Simulation summary

Within r2SCAN, hexagonal iron germanide [#191] is found to have a ρλ figure of merit of 19.3 10⁻¹⁶ Ω m², a resistivity times electron mean free path along the axis where the product is smallest of 16.2 10⁻¹⁶ Ω m², a ρ_0λ along the worst transport axis of 31.6 10⁻¹⁶ Ω m² and a spin polarization of the current (negative for minority spin) of 0.00 %.